Simulation summary

[r²SCAN] CaCo2Ga (R-3m): energy above hull = 101 meV/atom, cohesive energy = 3.76 eV/atom, states at Fermi level = 0.37 per eV per atom, unenhanced Sommerfeld coefficient = 3.48 mJ/(mol K²), density = 5.02 g/cm³
[r²SCAN] Ni₂AgSn₄ (R3̄m): energy above hull = 13 meV/atom, cohesive energy = 3.71 eV/atom, states at Fermi level = 0.35 per eV per atom, unenhanced Sommerfeld coefficient = 5.74 mJ/(mol K²), density = 8.37 g/cm³, formation energy with spin-orbit coupling = -0.104 eV/atom
[r²SCAN] CrMnP₂ (Pmc2₁): energy above hull = 23 meV/atom, cohesive energy = 3.91 eV/atom, states at Fermi level = 0.46 per eV per atom, unenhanced Sommerfeld coefficient = 4.32 mJ/(mol K²), density = 5.01 g/cm³
[r²SCAN] MnPdPtCu (F4̄3m): energy above hull = 33 meV/atom, cohesive energy = 4.64 eV/atom, states at Fermi level = 0.22 per eV per atom, unenhanced Sommerfeld coefficient = 2.04 mJ/(mol K²), density = 12.4 g/cm³, formation energy with spin-orbit coupling = -0.395 eV/atom
[r²SCAN] Ti₆Ga₂N (P4/mmm): energy above hull = 54 meV/atom, cohesive energy = 5.04 eV/atom, states at Fermi level = 0.80 per eV per atom, unenhanced Sommerfeld coefficient = 17.01 mJ/(mol K²), density = 5.48 g/cm³
[r²SCAN] HfZrCoSi2 (C2/m): energy above hull = 0.0 meV/atom, cohesive energy = 6.10 eV/atom, states at Fermi level = 0.36 per eV per atom, unenhanced Sommerfeld coefficient = 4.20 mJ/(mol K²), density = 8.13 g/cm³, formation energy with spin-orbit coupling = -0.877 eV/atom
[r2SCAN+rVV10] Rb₅Pb₃Br₁₂ (P6̄2m): energy above hull = 25 meV/atom, cohesive energy = 3.04 eV/atom, states at Fermi level = 0.41 per eV per atom, unenhanced Sommerfeld coefficient = 19.4 mJ/(mol K²), density = 4.52 g/cm³, formation energy with spin-orbit coupling = -1.432 eV/atom
[r²SCAN] Sr₃Au₂Ge₄ (C2/m): energy above hull = 5 meV/atom, cohesive energy = 3.81 eV/atom, states at Fermi level = 0.37 per eV per atom, unenhanced Sommerfeld coefficient = 7.92 mJ/(mol K²), density = 6.89 g/cm³, formation energy with spin-orbit coupling = -0.738 eV/atom
[r²SCAN] V5Mo4Ru (P4/mmm): energy above hull = 22 meV/atom, cohesive energy = 5.41 eV/atom, states at Fermi level = 0.55 per eV per atom, unenhanced Sommerfeld coefficient = 13.0 mJ/(mol K²), density = 8.71 g/cm³
[r²SCAN] SrCo₂Ga (R3̄m): energy above hull = 112 meV/atom, cohesive energy = 3.66 eV/atom, states at Fermi level = 0.37 per eV per atom, unenhanced Sommerfeld coefficient = 3.48 mJ/(mol K²), density = 5.62 g/cm³
[r²SCAN] Ca₂Ag₃Zn₄In (P4̄m2): energy above hull = 74 meV/atom, cohesive energy = 2.33 eV/atom, states at Fermi level = 0.48 per eV per atom, unenhanced Sommerfeld coefficient = 11.2 mJ/(mol K²), density = 6.26 g/cm³
[r²SCAN] LaNiSnSi (Cmcm): energy above hull = 2 meV/atom, cohesive energy = 4.89 eV/atom, states at Fermi level = 0.42 per eV per atom, unenhanced Sommerfeld coefficient = 3.92 mJ/(mol K²), density = 6.87 g/cm³, formation energy with spin-orbit coupling = -0.768 eV/atom
[r²SCAN] Ce₃In (Pm3̄m): energy above hull = 0.0 meV/atom, cohesive energy = 3.92 eV/atom, states at Fermi level = 1.91 per eV per atom, unenhanced Sommerfeld coefficient = 18.04 mJ/(mol K²), density = 7.57 g/cm³; vs observed: Sommerfeld coefficient = 1500 mJ/(mol K²) (Cu3Au type, C_M/T extrapolated to 0 K)
[r²SCAN] La₈InGa₂ (C2/m): energy above hull = 74 meV/atom, cohesive energy = 3.94 eV/atom, states at Fermi level = 0.84 per eV per atom, unenhanced Sommerfeld coefficient = 21.8 mJ/(mol K²), density = 6.34 g/cm³
[r²SCAN] YMn₂Al₂C (P4/mmm): energy above hull = 101 meV/atom, cohesive energy = 4.52 eV/atom, states at Fermi level = 0.36 per eV per atom, unenhanced Sommerfeld coefficient = 5.16 mJ/(mol K²), density = 4.81 g/cm³
[r²SCAN] Zr₂Cu (I4/mcm): energy above hull = 18 meV/atom, cohesive energy = 5.20 eV/atom, states at Fermi level = 1.29 per eV per atom, unenhanced Sommerfeld coefficient = 9.15 mJ/(mol K²), density = 7.16 g/cm³